Calculated properties

Sc6Cu5Ga (Cmmm) by r2SCAN meta-GGA → energy above the convex hull 2 meV atom⁻¹, E_coh per atom 4.22 eV per atom, DOS(EF) 0.61 per eV per atom, band value of the electronic specific heat coefficient 17.2 mJ/(mol K²), calculated density 5.27 g/cm3